Calculations on Ag2YF6 (Immm) with r2SCAN yield a mean field temperature of 151 K and a Curie Weiss temperature of 151 K.

Calculations on Cr2MnNa2Se6 (C2/m) with r2SCAN yield a mean field temperature of 270 K, a Curie Weiss temperature of 266 K and a magnon bandwidth of 79 meV.

Calculations on Cr2AgO6 (P-1) with r²SCAN+U yield a mean field temperature of 28 K, a Curie Weiss temperature of 28 K and a magnon bandwidth of 27 meV.

Calculations on CrB6H16 (P-1) with r²SCAN+rVV10 yield a mean field temperature of 15 K, a Curie Weiss temperature of 15 K and a magnon bandwidth of 3.8 meV.

With r2SCAN, we obtain for V2Cu3Bi4O14 (P-1) a mean field temperature of 64 K, a Curie Weiss temperature of -42 K, a magnon bandwidth of 43 meV and a fastest magnon speed of 11 km/s.

Calculations on AgNi4Mg (F-43m) with r2SCAN yield a mean field temperature of 286 K, a Curie Weiss temperature of 286 K and a magnon bandwidth of 561 meV.

With r²SCAN+rVV10, we obtain for FeSbO2At (P2_1/m) a mean field temperature of 334 K, a Curie Weiss temperature of 325 K, a magnon bandwidth of 71 meV and a fastest magnon speed of 2.0 km/s.

Calculations on Cr3Ba8N8 (C2/m) with r2SCAN yield a mean field temperature of 70 K and a Curie Weiss temperature of -60 K.

Calculations on MnSr2BaS4 (Cmcm) with r2SCAN yield a mean field temperature of 176 K, a Curie Weiss temperature of -197 K and a magnon bandwidth of 19 meV.

With r²SCAN+U, we obtain for PbMnP2O8 (C2/m) a mean field temperature of 21 K and a Curie Weiss temperature of -23 K.